Crystal, Symmetry, Method, Result
CsRbCdSn, P21/m, r²SCAN, d_NN(Cd–Sn) 2.77 Å; d_NN(Rb–Sn) 3.91 Å; d_NN(Cs–Rb) 3.98 Å
YCo2Sb2, P4/nmm, r²SCAN, d_NN(Co–Sb) 2.45 Å; d_NN(Y–Co) 3.21 Å
CuAg8, P-31m, r²SCAN, nearest-neighbour spacing d(Ag–Ag) 2.83 Å; d_NN(Cu–Ag) 2.83 Å
CsSrRhO3, C2/m, r²SCAN, d_NN(Rh–O) 1.91 Å; d_NN(Sr–O) 2.55 Å; d_NN(Cs–O) 2.95 Å
Sr2BiSbSe5, Cmc21, r2SCAN+rVV10, d_NN(Sb–Se) 2.69 Å; d_NN(Bi–Se) 2.85 Å; d_NN(Sr–Se) 3.09 Å
SrPt5Ge3, Cmcm, r²SCAN, d_NN(Pt–Ge) 2.36 Å; d_NN(Sr–Ge) 3.40 Å
Ba6ZnMn2Cl6F12, P-3, r2SCAN+U, d_NN(Mn–F) 2.13 Å; d_NN(Zn–Cl) 2.48 Å; d_NN(Ba–F) 2.63 Å
CoNi2Pt6, P-1, r²SCAN, d_NN(Ni–Pt) 2.62 Å; d_NN(Co–Pt) 2.65 Å
CsYHgSe3, Cmcm, r2SCAN+rVV10, d_NN(Hg–Se) 2.59 Å; d_NN(Y–Se) 2.90 Å; d_NN(Cs–Se) 3.60 Å
La2CuInSe5, Cmc21, r²SCAN, d_NN(Cu–Se) 2.39 Å; d_NN(In–Se) 2.69 Å; d_NN(La–Se) 3.00 Å
Ba8Sb5Cl, I-4, r2SCAN+rVV10, d_NN(Ba–Sb) 3.41 Å; d_NN(Ba–Cl) 3.47 Å
MnGaF5, Immm, r2SCAN+U, d_NN(Ga–F) 1.86 Å; d_NN(Mn–F) 2.01 Å
Cu2AuF8, C2/m, r2SCAN+U+rVV10, d_NN(Cu–F) 1.78 Å; d_NN(Au–F) 1.92 Å
MoFe2GaN, P4/mmm, r²SCAN, d_NN(Fe–N) 1.90 Å; d_NN(Mo–N) 2.04 Å; d_NN(Mo–Ga) 2.69 Å
YZr4N6, Cmcm, r²SCAN, d_NN(Zr–N) 2.05 Å; d_NN(Y–N) 2.32 Å
AmTiO3Cl, C2/m, r²SCAN, d_NN(Ti–O) 1.85 Å; d_NN(Am–O) 2.23 Å; d_NN(Am–Cl) 2.95 Å
Ac2ONI, I-4m2, r2SCAN+rVV10, d_NN(Ac–N) 2.45 Å; d_NN(Ac–O) 2.45 Å; d_NN(Ac–I) 3.86 Å
EuNi2SiP, I4mm, r²SCAN, d_NN(Ni–P) 2.29 Å; d_NN(Ni–Si) 2.30 Å; d_NN(Eu–P) 3.05 Å
AcThPt2, R-3m, r²SCAN, d_NN(Th–Pt) 2.94 Å; d_NN(Ac–Pt) 3.12 Å
AgAu2, I41/amd, r²SCAN, nearest-neighbour spacing d(Ag–Ag) 2.89 Å; d_NN(Ag–Au) 2.90 Å; nearest-neighbour spacing d(Au–Au) 2.90 Å
NaPdAlF6, P-31c, r²SCAN, d_NN(Al–F) 1.82 Å; d_NN(Pd–F) 2.18 Å; d_NN(Na–F) 2.32 Å
CoMn3O8, P63mc, r2SCAN+U, d_NN(Co–O) 1.87 Å; d_NN(Mn–O) 1.88 Å
Ti3NbGa, P21/m, r²SCAN, nearest-neighbour spacing d(Ti–Ti) 2.72 Å; d_NN(Ti–Ga) 2.73 Å; d_NN(Nb–Ga) 2.80 Å
Hf2Pd9Te, P4/mmm, r²SCAN, d_NN(Hf–Pd) 2.76 Å; nearest-neighbour spacing d(Pd–Pd) 2.79 Å; d_NN(Pd–Te) 2.82 Å